- HgCd₃Te₄ [Amm2, #38]: PET-OMat-S (machine-learned potential) volume of the conventional unit cell 584.6 Å³, number of formula units Z 2
- CaYS2 [R-3m]: r²SCAN volume of the conventional unit cell (hexagonal axes) 262.3 Å³, number of formula units Z 3
- Na₃KH₄ [Pm3̄m, #221]: PBE volume of the conventional unit cell 134.3 Å³, number of formula units Z 1
- Nb3V5Pt [Imm2]: PET-OMat-S (machine-learned potential) volume of the conventional unit cell (Z = 2) 276.2 Å³
- Ca₂RbCsAs₂ [P4mm, #99]: r²SCAN volume of the conventional unit cell (6 atoms) 216.9 Å³
- CaGa2O4 [P21]: HSE06 volume of the conventional unit cell (Z = 4) 385.8 Å³, volume per atom 13.78 Å³
- SrCaAu2P2 [Imm2]: r²SCAN volume of the conventional unit cell (24 atoms) 528.3 Å³
- TaLuS₄ [P2/m, #10]: HSE06+D3(BJ) volume of the conventional unit cell (Z = 1) 126.3 Å³
- K2Mn3CuP3 [P4/nmm]: r²SCAN volume of the conventional unit cell (Z = 2) 358.4 Å³
- alpha-AuTi₃: PBE volume of the conventional unit cell (Z = 1) 67.69 Å³
- SnCu₂Mg₃ [P4/mmm, #123]: PBEsol volume of the conventional unit cell 106.8 Å³, number of atoms in the cell 6
- InTbSiO₅ [P2₁/c, #14]: r²SCAN volume of the conventional unit cell 394.6 Å³, number of atoms in the cell 32, volume per atom 12.33 Å³
- Cu₃Ag₅ [Amm2, #38]: PET-OMAD-S (machine-learned potential) volume of the conventional unit cell 235.0 Å³, number of atoms in the cell 16
- Pt₃K₂Se₄ [Fmmm, #69]: HSE06 volume of the conventional unit cell (Z = 4) 973.3 Å³
- SrTlCl₃ [Pnma, #62]: r²SCAN+rVV10 volume of the conventional unit cell (Z = 4) 575.8 Å³
- Sn₆Te₃Se₂ [C2/m, #12]: PET-OMAD-S (machine-learned potential) volume of the conventional unit cell (22 atoms) 628.1 Å³